Task: estimate the SCAN result for tetragonal Sr₂TiNbO₆ [P4/mmm].
Answer: unit-cell volume (10 atoms) 125.5 Å³

Task: estimate the r²SCANh result for Ag15ZnSiP15N32 [I-4].
Answer: conventional cell volume (Z = 2) 1400 Å³